First-principles data

compound; symmetry; functional; remark; result
NbNiTi; Ima2; r2SCAN meta-GGA; -; "unit cell volume 180.6 Å³; number of formula units Z 4"
FeSe (iron selenide); Fm3̄m; GGA-PBE; not the ground state; "unit cell volume 137.0 Å³; number of formula units Z 4"
wurtzite ZnTe; P63mc; r²SCAN+rVV10; -; unit cell volume (4 atoms) 112.5 Å³
Pb3BrF5; R3m; r2SCAN meta-GGA; -; "unit cell volume (hexagonal axes) 513.0 Å³; number of atoms in the cell 27"
CaSrTi2O6; P4/mmm; r2SCAN meta-GGA; -; unit cell volume (10 atoms) 117.4 Å³
Ca₁₃Ir₂; P1̄; r2SCAN meta-GGA; -; "unit cell volume (15 atoms) 575.1 Å³; volume per atom 38.34 Å³"
NbNi; P4/nmm; vdW-DF2; -; unit cell volume (4 atoms) 62.32 Å³
Cu2SnTeSe2; Cmc21; r²SCAN+rVV10; -; "unit cell volume 589.7 Å³; number of atoms in the cell 24"